PBEsol predicts that the tin zirconium oxide Sn₂Zr₂O in P4/mmm, No. 123 has a volume of the unit cell (5 atoms) of 96.84 Å³.